DFT results

crystal	symmetry	theory	result
Mn2Co3Al	No. 65	r2SCAN+rVV10	unit cell volume 135.5 Å³; number of atoms in the cell 12
Ni	Fm-3m	r2SCAN	unit cell volume (4 atoms) 42.10 Å³; volume per atom 10.52 Å³
Ni6Li6Zn2SnGe	No. 42	PET-OMat-S (machine-learned potential)	unit cell volume (64 atoms) 798.6 Å³
GeSi5	No. 156	Tersoff (force field)	unit cell volume 245.2 Å³; number of formula units Z 2
C18H18GeSn	P-1	r2SCAN+rVV10	unit cell volume 814.7 Å³; number of formula units Z 2
Ga4HfSn2GeO14	No. 1	HSE06	unit cell volume (22 atoms) 237.2 Å³; volume per atom 10.78 Å³
CuFe2O4	No. 227	PET-OMat-S (machine-learned potential)	unit cell volume 612.3 Å³; number of formula units Z 8; volume per atom 10.93 Å³
NaFeCrF6	No. 1	PBE	unit cell volume (9 atoms) 118.9 Å³